{"formula": "triclinic MnCa2N3", "sg": "No. 2", "xc": "DFT-r2SCAN", "remark": "doubtful", "cell volume V [Å³]": 160.0, "number of atoms in the cell": 12}
{"formula": "hexagonal BeKSb", "sg": "No. 194", "xc": "DFT-PBEsol", "unit cell volume [Å³]": 160.6, "number of atoms in the cell": 6, "volume per atom [Å³]": 26.76}
{"formula": "Ag5PO4Te", "sg": "P4/nmm", "xc": "DFT-r2SCAN", "unit cell volume (Z = 2) [Å³]": 360.2}
{"formula": "monoclinic WZn2O5", "sg": "No. 15", "xc": "DFT-r2SCAN", "cell volume [Å³]": 771.2, "number of formula units Z": 8}
{"formula": "monoclinic GeTaS4", "sg": "No. 12", "xc": "r2SCAN+rVV10", "cell volume V (Z = 4) [Å³]": 531.8}
{"formula": "cubic ZrTe3O8", "sg": "No. 206", "xc": "r2SCAN+rVV10", "cell volume V (96 atoms) [Å³]": 1420, "volume per atom [Å³]": 14.79}
{"formula": "monoclinic Li5H4F", "sg": "No. 12", "xc": "HISS", "unit cell volume [Å³]": 159.9, "number of formula units Z": 2, "volume per atom [Å³]": 7.997}
{"formula": "rhombohedral MgCu2Te2", "sg": "No. 166", "xc": "r2SCAN+rVV10", "conventional cell volume (hexagonal axes, Z = 3) [Å³]": 332.9}
{"formula": "Ba4Se3", "sg": "R-3m", "xc": "r2SCAN+rVV10", "volume of the unit cell (hexagonal axes, Z = 3) [Å³]": 871.3}
{"formula": "hexagonal BiAg2", "sg": "No. 191", "xc": "DFT-PBEsol", "unit-cell volume [Å³]": 64.04, "number of atoms in the cell": 3}
{"formula": "orthorhombic Ir6NbTi5", "sg": "No. 71", "xc": "DFT-PBEsol", "volume of the unit cell (24 atoms) [Å³]": 353.3}
{"formula": "Pt (platinum)", "xc": "DFT-PBEsol", "conventional cell volume [Å³]": 60.50, "number of atoms in the cell": 4, "volume per atom [Å³]": 15.13}